DFT results

* MgCa2Cs3Cl9 (space group #164): r2SCAN+rVV10 isochoric heat capacity CV at T = 50 K 166 J/(mol K), isochoric heat capacity CV at T = 100 K 268 J/(mol K), isochoric heat capacity CV at T = 200 K 338 J/(mol K), isochoric heat capacity CV at T = 298 K 357 J/(mol K), isochoric heat capacity CV at T = 600 K 369 J/(mol K), isochoric heat capacity CV at T = 1000 K 372 J/(mol K)